DFT results

ZrAu₄ (space group Pnma) by r²SCAN -> volume of the unit cell 361.4 Å³, number of atoms in the cell 20
Ti₂Mo₃Ge₃ (space group Fmm2) by r²SCAN+rVV10 -> volume of the unit cell (Z = 8) 967.7 Å³
Zn12ZrTi23O60 (space group Cm) by r²SCAN -> volume of the unit cell 2557 Å³, number of formula units Z 2, volume per atom 13.32 Å³
HfGe₂ (space group P6₂22) by HSE06 -> volume of the unit cell (9 atoms) 158.3 Å³, volume per atom 17.59 Å³
InGaO₃ (space group Cmc2₁) by HSE06+D3 -> volume of the unit cell (Z = 4) 254.0 Å³
SnSi₂ (space group I4/mmm) by optB88-vdW (remark: doubtful: it relaxed to a cell whose proportions differ from the given one's by over 8%) -> volume of the unit cell 137.7 Å³, number of atoms in the cell 6
La4In3 (space group R-3) by PBEsol -> volume of the unit cell (hexagonal axes, 42 atoms) 1246 Å³, volume per atom 29.67 Å³
CsTaWO₆ (space group Imma) by r²SCAN -> volume of the unit cell 560.9 Å³, number of atoms in the cell 36